Computed values

- Ag4TeO5 (I4/m): GGA-PBEsol conventional cell volume (Z = 2) 268.3 Å³
- TaLaO4 (#15): r2SCAN+rVV10 conventional cell volume (24 atoms) 328.0 Å³
- ordered Na3Hg0.5Cd0.5 (#225): r²SCAN conventional cell volume 926.7 Å³, number of atoms in the cell 32, volume per atom 28.96 Å³
- Sn3Cd2O8 (#12): r2SCAN+D3(BJ) conventional cell volume (26 atoms) 349.0 Å³
- LaSbS2Br2 (#14): BEEF-vdW conventional cell volume 1492 Å³, number of atoms in the cell 48
- V6Ti4BaO24 (#148): r2SCAN+U conventional cell volume (hexagonal axes, Z = 3) 1601 Å³
- MoNbN2 (#187): GGA-PBE conventional cell volume 41.72 Å³, number of formula units Z 1
- GaCo3Sc2 (#194): PET-OMat-S (machine-learned potential) conventional cell volume (12 atoms) 171.1 Å³
- LaScO3 (#15): MACE-MPA-0 (machine-learned potential) conventional cell volume (Z = 8) 542.5 Å³
- ZrMnGe (I4/mmm): r²SCAN conventional cell volume (12 atoms) 210.9 Å³
- BiAuCs2 (#63): LDA conventional cell volume (Z = 4) 622.0 Å³
- BaRbAs (#194): HSE06+D3 conventional cell volume (6 atoms) 193.5 Å³
- Bi2Ba2Se5 (#164): LDA conventional cell volume 273.2 Å³, number of formula units Z 1, volume per atom 30.35 Å³
- Pt2CaNaP2 (#164): r²SCAN conventional cell volume 120.1 Å³, number of formula units Z 1, volume per atom 20.01 Å³
- L12 Pd3La (#221): GGA-PBEsol conventional cell volume 71.98 Å³, number of atoms in the cell 4
- Mg2CrO4 (I4/mmm): MACE-MPA-0 (machine-learned potential) conventional cell volume 152.9 Å³, number of atoms in the cell 14